Computed values

According to HSE06 hybrid DFT, ZrRu2Sn (Fm-3m) (remark: doubtful) has a calculated band gap of 0.49 eV. According to r2SCAN meta-GGA, hexagonal Mg6AgSn (No. 187) has a bare Drude plasma energy of 5.05 eV, a minimum Drude plasma frequency over polarization directions of 4.87 eV, a lowest plasmon excitation energy of 11.55 eV, a localized surface plasmon resonance quality factor −ε_1/ε_2 at 633 nm of 0.95, a solar absorptance of an opaque sample of 21 % and a T_vis of a 10 nm film of 15 %.